DFT results

BiGaSr3Ba3O2 in P-4m2 | DFT (r2SCAN) | cell volume (10 atoms): 295.5 Å³ | volume per atom: 29.55 Å³
AlCo4W in F-43m | DFT-PBEsol | unit cell volume (Z = 4): 275.3 Å³
OsMnVGe in F-43m | DFT (r2SCAN) | volume of the unit cell (Z = 4): 218.9 Å³ | volume per atom: 13.68 Å³
AlInSe3 in P6_3/mmc | SevenNet-0 (machine-learned potential) | conventional cell volume (Z = 2): 249.9 Å³
BaSrNCl in P21/m | DFT-PBEsol | unit cell volume (Z = 2): 195.8 Å³
Ba2AgCu in R3m | hybrid DFT (HSE06) | volume of the conventional unit cell (hexagonal axes): 483.4 Å³ | number of atoms in the cell: 12 | volume per atom: 40.28 Å³
rock-salt HgS in Fm-3m | PBEsol+D3(BJ) | volume of the unit cell: 157.0 Å³ | number of formula units Z: 4
NbTaSi2N6 in C2/c | DFT (r2SCAN) | volume of the unit cell: 463.2 Å³ | number of formula units Z: 4
Tl3CsCl4 in P4/mmm | r2SCAN+rVV10 | volume of the unit cell: 231.0 Å³ | number of atoms in the cell: 8
YNa2S2F in Cmmm | RPBE | unit cell volume (12 atoms): 273.8 Å³
Pb5MgLi2 in C2/m | DFT (r2SCAN) | volume of the unit cell: 427.8 Å³ | number of formula units Z: 2 | volume per atom: 26.74 Å³
ZrCaO3 in R3c | SG4 | unit cell volume (hexagonal axes, 30 atoms): 393.1 Å³